1. RaAg2 (space group No. 191), wavelength: 633, thickness: 10: r2SCAN lowest of the three principal plasma energies 3.37 eV, power reflection coefficient at 633 nm 58 %, plasmonic quality factor −ε_1/ε_2 at 633 nm 0.53, L* value 81, colour coordinate a* -3, b* value 6
2. D024 TiPt3 (space group P63/mmc), wavelength: 633, thickness: 10: r2SCAN lowest of the three principal plasma energies 1.52 eV, median-to-maximum ratio of the plasma frequencies along the three principal axes 0.79, power reflection coefficient at 633 nm 60 %, plasmonic quality factor −ε_1/ε_2 at 633 nm 0.00, L* value 82, colour coordinate a* 1
3. BaGa3Ge (space group No. 107), wavelength: 200, thickness: 10: r2SCAN lowest of the three principal plasma energies 1.89 eV, power reflection coefficient at 200 nm 62 %, plasmonic quality factor −ε_1/ε_2 at 200 nm 1.27, L* value 81, colour coordinate a* 1, b* value -3
4. Sr2Zn3 (space group No. 71), wavelength: 555, thickness: 10: PBEsol lowest of the three principal plasma energies 2.91 eV, median-to-maximum ratio of the plasma frequencies along the three principal axes 0.93, power reflection coefficient at 555 nm 65 %, plasmonic quality factor −ε_1/ε_2 at 555 nm 1.08, L* value 84, colour coordinate a* -2
5. CaAlSi (space group No. 194): r2SCAN lowest of the three principal plasma energies 3.36 eV, solar-weighted absorptance of a planar surface 55 %, plasmonic quality factor −ε_1/ε_2 at 555 nm 0.00, power reflection coefficient at 555 nm 38 %, light transmittance τ_v of a layer of thickness 10 nm under daylight illumination 41 %, polarised reflectance contrast ΔR at 555 nm 5 points
6. SrInN (space group No. 129), wavelength: 633, thickness: 10: r2SCAN+rVV10 lowest of the three principal plasma energies 1.56 eV, power reflection coefficient at 633 nm 35 %, plasmonic quality factor −ε_1/ε_2 at 633 nm 0.00, L* value 63, colour coordinate a* 9, b* value -3
7. LiSb2 (space group No. 127): r2SCAN lowest of the three principal plasma energies 5.49 eV, solar-weighted absorptance of a planar surface 23 %, plasmonic quality factor −ε_1/ε_2 at 300 nm 0.56, power reflection coefficient at 300 nm 52 %, light transmittance τ_v of a layer of thickness 10 nm under daylight illumination 26 %, polarised reflectance contrast ΔR at 300 nm 7 points
8. BaTl2Sb (space group No. 123), wavelength: 633, thickness: 10: PBEsol lowest of the three principal plasma energies 3.82 eV, power reflection coefficient at 633 nm 64 %, plasmonic quality factor −ε_1/ε_2 at 633 nm 0.44, L* value 85, colour coordinate a* 0.00, b* value 1
9. Na3C (space group P-3), wavelength: 633, thickness: 10: r2SCAN+rVV10 lowest of the three principal plasma energies 1.61 eV, median-to-maximum ratio of the plasma frequencies along the three principal axes 1, power reflection coefficient at 633 nm 94 %, plasmonic quality factor −ε_1/ε_2 at 633 nm 10.32, L* value 97, colour coordinate a* 0.00
10. Ti2IrB2 (space group No. 65), wavelength: 633, thickness: 10: r2SCAN lowest of the three principal plasma energies 3.55 eV, energy of the lowest plasmon mode 22.97 eV, plasmonic quality factor −ε_1/ε_2 at 633 nm 0.00, L* value 78, width of the spectral range with hyperbolic behavior 0.00 eV
11. K2Pt2B (space group No. 227), wavelength: 633, thickness: 10: PBEsol lowest of the three principal plasma energies 3.21 eV, median-to-maximum ratio of the plasma frequencies along the three principal axes 1, power reflection coefficient at 633 nm 55 %, plasmonic quality factor −ε_1/ε_2 at 633 nm 0.58, L* value 74, colour coordinate a* 4
12. D022 TaGa3, wavelength: 633, thickness: 10: PBE lowest of the three principal plasma energies 2.76 eV, energy of the lowest plasmon mode 15.12 eV, power reflection coefficient at 633 nm 55 %, plasmonic quality factor −ε_1/ε_2 at 633 nm 0.00, L* value 81, colour coordinate a* -1
13. KCu8Se8 (space group No. 139): r2SCAN+rVV10 lowest of the three principal plasma energies 1.37 eV, solar-weighted absorptance of a planar surface 45 %, plasmonic quality factor −ε_1/ε_2 at 633 nm 1.20, power reflection coefficient at 633 nm 49 %, light transmittance τ_v of a layer of thickness 10 nm under daylight illumination 85 %, polarised reflectance contrast ΔR at 633 nm 36 points
14. CsCu4Se3 (space group No. 123): r2SCAN+rVV10 lowest of the three principal plasma energies 1.00 eV, solar-weighted absorptance of a planar surface 74 %, plasmonic quality factor −ε_1/ε_2 at 633 nm 0.00, power reflection coefficient at 633 nm 18 %
15. SrRu2Sn2 (space group No. 139), wavelength: 633, thickness: 10: PBEsol lowest of the three principal plasma energies 2.15 eV, median-to-maximum ratio of the plasma frequencies along the three principal axes 1, power reflection coefficient at 633 nm 46 %, plasmonic quality factor −ε_1/ε_2 at 633 nm 0.00, L* value 74, colour coordinate a* -1
16. Li2IrPt (space group No. 44), wavelength: 633, thickness: 10: r2SCAN lowest of the three principal plasma energies 0.82 eV, power reflection coefficient at 633 nm 57 %, plasmonic quality factor −ε_1/ε_2 at 633 nm 0.33, L* value 80, colour coordinate a* 0.00, b* value -1
17. Pd2Te4Se3 (space group No. 157), wavelength: 633, thickness: 10: r2SCAN lowest of the three principal plasma energies 5.78 eV, median-to-maximum ratio of the plasma frequencies along the three principal axes 0.94, power reflection coefficient at 633 nm 74 %, plasmonic quality factor −ε_1/ε_2 at 633 nm 0.85, L* value 90, colour coordinate a* -2
18. L12 YPd3 (space group Pm-3m), wavelength: 633, thickness: 10: PBE lowest of the three principal plasma energies 4.54 eV, energy of the lowest plasmon mode 0.86 eV, photon-energy span of the optically clear window above the lowest-lying plasmon mode 0.00 eV, power reflection coefficient at 633 nm 48 %, plasmonic quality factor −ε_1/ε_2 at 633 nm 0.00, L* value 79
19. K2BaPt3P3 (space group No. 187): r2SCAN lowest of the three principal plasma energies 0.12 eV, solar-weighted absorptance of a planar surface 46 %, plasmonic quality factor −ε_1/ε_2 at 532 nm 1.20, power reflection coefficient at 532 nm 60 %, light transmittance τ_v of a layer of thickness 10 nm under daylight illumination 62 %, polarised reflectance contrast ΔR at 532 nm 59 points
20. Zn3F7 (space group No. 47), wavelength: 633, thickness: 10: PBEsol lowest of the three principal plasma energies 0.32 eV
21. AgNb3S6 (space group P-62m): r2SCAN lowest of the three principal plasma energies 1.18 eV, solar-weighted absorptance of a planar surface 70 %, plasmonic quality factor −ε_1/ε_2 at 633 nm 0.00, power reflection coefficient at 633 nm 27 %, light transmittance τ_v of a layer of thickness 10 nm under daylight illumination 61 %
22. BaNbS3 (space group No. 194): r2SCAN+rVV10 lowest of the three principal plasma energies 1.31 eV, solar-weighted absorptance of a planar surface 69 %, plasmonic quality factor −ε_1/ε_2 at 633 nm 0.00, power reflection coefficient at 633 nm 33 %, light transmittance τ_v of a layer of thickness 10 nm under daylight illumination 45 %
23. MgAuIn (space group F-43m): r2SCAN lowest of the three principal plasma energies 7.62 eV, solar-weighted absorptance of a planar surface 21 %, plasmonic quality factor −ε_1/ε_2 at 633 nm 3.08, power reflection coefficient at 633 nm 87 %, light transmittance τ_v of a layer of thickness 10 nm under daylight illumination 53 %
24. CaY2Te3 (space group No. 164): r2SCAN+rVV10 lowest of the three principal plasma energies 1.37 eV, solar-weighted absorptance of a planar surface 55 %, plasmonic quality factor −ε_1/ε_2 at 633 nm 0.31, power reflection coefficient at 633 nm 26 %, light transmittance τ_v of a layer of thickness 200 nm under daylight illumination 6 %, polarised reflectance contrast ΔR at 633 nm 41 points